DFT results

Within DFT-PBEsol, L12 Cu₃Al is found to have a unit cell volume of 48.14 Å³ and a number of formula units Z of 1.
MnGeSi₂N₅ in C2/m was studied in DFT (r2SCAN), where its unit cell volume (36 atoms) equals 401.8 Å³ and its volume per atom equals 11.16 Å³.
WTe3 in Cmcm was studied in rVV10, where its unit cell volume equals 431.3 Å³, its number of atoms in the cell equals 16 and its volume per atom equals 26.96 Å³.
Within SevenNet-l3i5 (machine-learned potential), Zn₃SiO₅ in R3m is found to have a unit cell volume (hexagonal axes) of 955.8 Å³, a number of formula units Z of 9 and a volume per atom of 11.80 Å³.
Within DFT-PBE, ZrTaSi₂ in Pmc2₁ is found to have a unit cell volume of 263.9 Å³ and a number of formula units Z of 4.
Within DFT-PBEsol, VO2(B) in C2/m is found to have a unit cell volume (24 atoms) of 265.8 Å³ and a volume per atom of 11.07 Å³.
RbPt2S3 in P-3m1 was studied in DFT (r2SCAN), where its unit cell volume equals 296.3 Å³ and its number of atoms in the cell equals 12.
Ca6TeS5 in C2/m was studied in hybrid DFT (HSE06), where its unit cell volume equals 591.1 Å³ and its number of formula units Z equals 2.